DFT results

crystal, space group, functional, result
Heusler MnNi2Al, -, SevenNet-0 (machine-learned potential), unit cell volume (16 atoms) 193.3 Å³
CdZn3GeO6, No. 160, PBEsol0+SOC, volume of the conventional unit cell (hexagonal axes) 379.3 Å³; number of atoms in the cell 33
Ru3AlNi2, P3m1, AM05, cell volume (Z = 1) 74.94 Å³
Pd3Ag8, No. 12, r2SCAN meta-GGA, cell volume (22 atoms) 363.4 Å³
rhodplumsite (Rh3Pb2S2), -, MACE-MPA-0 (machine-learned potential), "volume of the conventional unit cell (hexagonal axes, Z = 3) 407.7 Å³"
Bi2S3, No. 62, PET-MAD-S 1.6+D3(BJ) (machine-learned potential), volume of the unit cell (Z = 4) 499.3 Å³; volume per atom 24.97 Å³
Ca2MgO3, No. 164, rigid-ion Morse (force field), cell volume 73.42 Å³; number of atoms in the cell 6; volume per atom 12.24 Å³
LaHf2Ga2, No. 139, HSE06 hybrid DFT, unit cell volume 235.9 Å³; number of formula units Z 2